crystal	space group	theory	unit cell volume [Å³]	number of atoms in the cell
cubic CsPbCl3	Pm-3m	r²SCAN	182.1	5
double perovskite Cs2NaYBr6	-	r2SCAN+rVV10	1409	40